{"compound": "orthorhombic RbKTiSe3", "space_group": "Cmcm", "method": "r²SCAN+rVV10", "net magnetic moment μ [Bohr magnetons per atom]": 0.0}
{"compound": "DyRuSi", "space_group": "P4/nmm", "system": "(001) surface", "method": "DFT (r2SCAN)", "surface energy γ [J m-2]": 0.8}
{"compound": "zinc blende InP", "system": "ε = +3% along [001], all other strain components zero", "method": "DFT (PBEsol)", "directionally averaged hole effective mass (harmonic mean) [m_e]": 0.078, "strain energy [meV per atom]": 6.222, "σ_uniaxial (tensile > 0) [GPa]": 2.737, "observed": "unstrained InP (F-43m): hole mass 0.56 m_e (300 K)"}
{"compound": "tetragonal MnRhIr2", "space_group": "P4/mmm", "method": "DFT (PBE)", "net magnetic moment μ [Bohr magnetons per atom]": 0.0}
{"compound": "trigonal AuCuAl2", "space_group": "P3m1", "method": "DFT (r2SCAN)", "mean atomic volume [Å³/atom]": 15}
{"compound": "rhombohedral Ba2NCl", "space_group": "R-3m", "method": "LAK", "mean atomic volume [Å³/atom]": 28}
{"compound": "rock salt CaO", "system": "P = 12 GPa", "method": "DFT (r2SCAN)", "remark": "doubtful: the cell isn't fully relaxed", "electron effective mass m* [m_e]": 0.54, "observed": "CaO (phase not stated) at ambient pressure: electron mass 0.5 m_e (700 K, Hall mobility)"}
{"compound": "BaGa2GeS6", "space_group": "P1", "method": "r²SCANh", "heat of formation [eV/atom]": -1.1}
{"compound": "monoclinic NbVO5", "space_group": "P21/m", "method": "r²SCAN+rVV10", "crystallographic density D_x [g cm⁻³]": 4.54, "energy relative to competing phases [meV per atom]": 64, "cohesion energy [eV/atom]": 6.38}
{"compound": "orthorhombic Si3C", "space_group": "Imm2", "method": "DFT (PBEsol)", "DOS within ~0.4 eV of E_F [states/eV per atom]": 0.157}
{"compound": "β-Nb2C", "space_group": "P-31m", "method": "DFT (r2SCAN)", "α_sol (flat surface) [%]": 45, "Q_LSP (−ε′/ε″) at 633 nm": 0.00, "reflectivity R(λ = 633 nm) [%]": 54, "absolute reflectance anisotropy between polarizations at 633 nm [points]": 3, "ratio of the two largest principal plasma energies (smaller/larger)": 0.84}
{"compound": "rorisite (CaFCl)", "method": "HSE06@PBE", "calculated bandgap [eV]": 7.3}
{"compound": "rhombohedral Li4Sn", "space_group": "R-3m", "method": "the RPA on formation and cohesion (on PBEsol's orbitals)", "remark": "from white Sn", "RPA energy of formation ΔE_f [eV/atom]": -0.38}
{"compound": "trigonal GaBPSb", "space_group": "P3m1", "system": "P = 1.5 GPa", "method": "WC", "calculated bandgap [eV]": 0.6}
{"compound": "monoclinic KP3S2", "space_group": "P21/m", "method": "DFT (r2SCAN)", "crystallographic density D_x [g cm⁻³]": 2.10, "energy relative to competing phases [meV per atom]": 226, "cohesion energy [eV/atom]": 3.19}
{"compound": "NaBF4", "space_group": "I41/a", "method": "DFT (r2SCAN)", "crystallographic density D_x [g cm⁻³]": 2.85, "cohesion energy [eV/atom]": 4.96, "observed": "NaBF4 (orthorhombic, Cmcm): density 2.47 g/cm³ (293 K)"}
{"compound": "rhombohedral Sc4Hf3O12", "space_group": "R3", "method": "DFT (r2SCAN)", "crystallographic density D_x [g cm⁻³]": 6.88, "energy relative to competing phases [meV per atom]": 14, "cohesion energy [eV/atom]": 7.46}
{"compound": "cubic ZnTe", "space_group": "F-43m", "system": "(110) biaxial strain, ε = -1%", "method": "rSCAN", "calculated E_g (direct) [eV]": 1.833, "observed": "unstrained ZnTe (F-43m): band gap 2.3 eV (bulk)"}
{"compound": "KLiPb2Te3", "space_group": "R3m", "method": "r²SCAN, of the electrons alone, at long wavelengths", "optical index n": 3.072, "n_max − n_min": 0.718}
{"compound": "triclinic SrHg3Bi", "space_group": "P1", "method": "r²SCAN with spin-orbit coupling", "average spin splitting at the Fermi level (r2SCAN) [meV]": 125}
{"compound": "cubic Ce3AlN", "space_group": "Pm-3m", "method": "DFT (PBEsol)", "crystallographic density D_x [g cm⁻³]": 6.96, "density of states at the Fermi energy [per eV per atom]": 1.68}
{"compound": "hexagonal Ag7Sb", "space_group": "P-6m2", "method": "DFT (r2SCAN)", "compression modulus [GPa]": 93}
{"compound": "orthorhombic KLiSiF6", "space_group": "Cmc21", "method": "DFT (r2SCAN)", "mean atomic volume [Å³/atom]": 12}
{"compound": "NdBiCuO4", "space_group": "I4mm", "method": "vdW-DF3-opt2", "remark": "the crystal is unstable", "O2 release energy [eV per molecule]": 2.67}